- Co4Ge (R-3m): r2SCAN meta-GGA net moment per formula unit 6.48 μB
- CaFeCl5 (C2/c): HSE06 hybrid DFT (remark: not the ground state) magnetic moment 5.00 μB per formula unit
- ZrVNi2Si4 (P4mm): HSE12 (remark: another spin order may be lower) magnetic moment 1.51 μB/formula unit
- HgGa3 (R-3m): r2SCAN+rVV10 total magnetic moment 0.00 μB/formula unit
- NiPt5 (P4/mmm): DFT-LDA (remark: doubtful) total magnetic moment per formula unit 0.62 μB
- Lu2Sc6CrN9 (R-3): HSE06 hybrid DFT total magnetic moment 0.00 μB/formula unit
- La2Sb (I4/mmm): r2SCAN+rVV10 magnetic moment 0.00 μB/formula unit
- Ta3Re (Fm-3m): r2SCAN meta-GGA total magnetic moment per formula unit 0.00 μB
- Bi10MnTe7 (P-3m1): r2SCAN+U+rVV10 magnetic moment 0.00 μB per formula unit
- Mg7HgZn8Si16As32 (I-4): r2SCANh net moment per formula unit 0.00 μB
- Ba2Cu3CoS4 (C222): GGA-PBEsol magnetic moment 2.01 μB per formula unit
- RuSbI (P213): r2SCAN+rVV10 total magnetic moment 0.00 μB per formula unit
- MnS2 (manganese disulfide) (P6_3mc): r2SCAN+rVV10 total spin moment per formula unit 0.00 μB
- K2MnU2S6 (C2/m): r2SCAN+rVV10 total magnetic moment 9.00 μB per formula unit
- spinel cadmium gallate: HSE06 hybrid DFT total spin moment per formula unit 0.00 μB
- LiYPb (Pnma): r2SCAN meta-GGA magnetic moment 0.00 μB per formula unit